First-principles data

Hf2TiPt4Sb4 (I-42m) (at 600 K) was studied in r²SCAN, where its heat-carrier mean free path (median) equals 55 nm, its median speed of heat-carrying phonons equals 2.1 km/s and its median relaxation time τ of the heat carriers equals 21 ps.